First-principles data

CeZr₇O₁₆ in P1 | DFT (r2SCAN) | mean Bader basin volume (Ce): 14.7 Å³ | mean Bader basin volume (Zr): 10.1 Å³ | mean Bader basin volume (O): 12.9 Å³
Ca₂Ru₃B₅ in C2 | DFT (r2SCAN) | states at the Fermi level per eV per atom of its element (Ca 3d): 0.20 | states at the Fermi level per eV per atom of its element (Ru 4d): 0.35 | states at the Fermi level per eV per atom of its element (B 2p): 0.13